PBE0 run on orthoferrite ytterbium ferrite (remark: in its own antiferromagnetic order) finished: total magnetic moment = 0.00 μB/formula unit
DFT (r2SCAN) run on EuYNi2Ge4 (Amm2) finished: net moment per formula unit = 0.00 μB